Calculated properties

Q: What does vdW-DF-cx give for Cs2LaBiSe4 in P2/m?
A: The cell volume (Z = 1) is 277.9 Å³ and the volume per atom is 34.74 Å³.

Q: What does GGA-PBEsol give for hexagonal BaO3Pd in P6_3/mmc?
A: The unit cell volume (10 atoms) is 144.7 Å³.

Q: What does HSE06 hybrid DFT give for Fr3KBr4 in Cmmm?
A: The unit cell volume is 780.9 Å³, the number of formula units Z is 2 and the volume per atom is 48.81 Å³.

Q: What does r2SCAN meta-GGA give for monoclinic AuSb5Tb6 in C2/m?
A: The conventional cell volume (Z = 2) is 703.7 Å³.